Simulation summary

r2SCAN shifted to the HSE06 gap run on RhCaF6 (#149) finished: theoretical energy difference ΔE (absorption onset minus band gap) = 0.07 eV, lowest photon energy with direct absorption coefficient α_dir ≥ 10 μm⁻¹ = 3.43 eV, optical absorption coefficient for vertical transitions at a wavelength of 589 nm = 0.00 per μm, photovoltaic efficiency limit of a 0.5 μm film from direct optical transitions = 5.6 %
DFT-r2SCAN run on Ga12NiY2 (#125) finished: principal component of the electric field gradient at the yttrium site = -0.79 ×10²¹ V/m², ηQ(Y) = 0.03, principal component of the electric field gradient at the nickel site = -0.76 ×10²¹ V/m², ηQ(Ni) = 0.00, Ni quadrupolar coupling constant CQ (absolute value) = 2.97 MHz, highest Ni NQR frequency = 1.48 MHz
r2SCAN+U run on Li2CaCrO4 (I-42m) finished: first-neighbor distance r(Cr–O) = 1.78 Å, first-neighbor distance r(Li–O) = 1.96 Å, first-neighbor distance r(Ca–O) = 2.38 Å
DFT-r2SCAN run on PdPt6Sb (P4/mmm) finished: first-neighbor distance r(Pd–Pt) = 2.80 Å, distance between nearest platinum atoms = 2.80 Å, first-neighbor distance r(Pt–Sb) = 2.83 Å
r2SCAN+rVV10 run on C4H6ClN3O5 (#29) finished: mh* (∥ c) = 5.8 m_e
r2SCAN+rVV10 with HSE06 band edges run on BaLiAs (#187), Ge replacing As finished: zero-phonon line for hole capture in charge state -1 = 0.65 eV, Franck–Condon relaxation energy on hole trapping by the -1 charge state = 0.21 eV, ⟨ħω⟩ (h⁺ capture, initial q = -1) = 23 meV, lower limit of the Huang-Rhys parameter for hole capture at q = -1 = 9.1, crossing-point barrier for nonradiative multiphonon hole capture by the center in charge state -1 = 0.22 eV, vertical emission energy for radiative hole capture by the -1 state = 0.43 eV
r2SCAN + SOC run on Ag2CaS2 (#164), conduction electrons finished: (S²σ/τ)_max at room temperature = 1.8 ×10¹⁰ W/(m K² s), (S²σ/τ)_max at T = 600 K = 5.0 ×10¹⁰ W/(m K² s), (S²σ/τ)_max at T = 900 K = 9.0 ×10¹⁰ W/(m K² s)
DFT-HSE06 run on ZnTm2BaO5 (#62) finished: ΔHf = -3.0 eV/atom
r2SCAN+U run on Ce3AmZr4O14 (R-3m) finished: splitting between the top valence band and the next same-spin band = 0.00 eV, splitting between the highest spin-up and highest spin-down valence states = 2.64 eV
DFT-r2SCAN run on ordered Sn0.8Ge0.2Te (#79) finished: ΔHf = -0.2 eV/atom
LAK run on hcp Y (P63/mmc) finished: magnetic moment per atom = 0.7 Bohr magnetons per atom
r2SCAN+rVV10 run on ZrGe(001) [Pnma] deposited on BeO(10-10) [P6_3mc] (remark: this method failed a lab check: work of separation) finished: interfacial work of separation = 0.69 J/m2
r2SCAN+rVV10 run on a-Hf24.2Al13.6O49.2N13.1 (remark: a learned potential made the glass; this method failed its lab check; its conductivities tend to be low) finished: AF thermal conductivity at 600 K = 0.998 W m⁻¹ K⁻¹
DFT-r2SCAN run on AgKO2 (#15) finished: average volume per atom = 20 Å³ per atom
DFT-HSE06 run on rutile GeO2, applied [001]–[110] shear of +6.75% finished: lowest optical phonon frequency at Γ (imaginary shown as negative) = 169.8 cm^-1
DFT (LDA) run on Sc2Si2O7 (#14) (remark: doubtful: it includes the strain energy of another functional's geometry) finished: ΔHf = -3.6 eV/atom